Simulation summary

We ran r2SCAN on CrCoP in Pnma and found that its Young's modulus (Y) is 280 GPa.
When Al4Cr4V3Nb in P-3m1 is calculated with r2SCAN, the Young's modulus (Y) is 208 GPa.
When a-Si15C23N20H42 (2.469 g/cm3) is calculated with r²SCAN+rVV10 (remark: a learned potential made the glass), the Young's modulus (Y) is 184 GPa, the average coordination number is 3.60, the mean bond length is 1.670 Å, the formation energy per atom (E_form) is -0.339 eV atom⁻¹ and the pressure (p) is 13 GPa.
We ran r2SCAN on GdN in Fm-3m and found that its Young's modulus (Y) is 276 GPa, its lateral contraction ratio ν is 0.21, its crystallographic density Dx is 9.24 g cm⁻³, its inverse volume compressibility is 159 GPa, its elastic anisotropy (universal index) is 0.00 and its Pugh's ratio B/G is 1.40. In the lab, it shows a density of 9.1 g/cm³ (NaCl type).
We ran r²SCAN+rVV10 on a-B76H24 (2.115 g/cm3) (remark: a learned potential made the glass) and found that its Young's modulus (Y) is 248 GPa, its average coordination number is 6.15, its mean bond length is 1.765 Å, its formation energy per atom (E_form) is 0.132 eV atom⁻¹ and its pressure (p) is 11 GPa.
When a-Si91N9 (2.519 g/cm3) is calculated with r²SCAN+rVV10 (remark: a learned potential made the glass), the Young's modulus (Y) is 129.227 GPa, the average coordination number is 3.927, the mean bond length is 2.259 Å, the formation energy per atom (E_form) is 0.108 eV atom⁻¹ and the pressure (p) is 3.172 GPa.
When a-Si24B55N21 (2.446 g/cm3) is calculated with r²SCAN+rVV10 (remark: a learned potential made the glass), the Young's modulus (Y) is 208.976 GPa, the average coordination number is 4.310, the mean bond length is 1.829 Å, the formation energy per atom (E_form) is -0.138 eV atom⁻¹ and the pressure (p) is -2.085 GPa.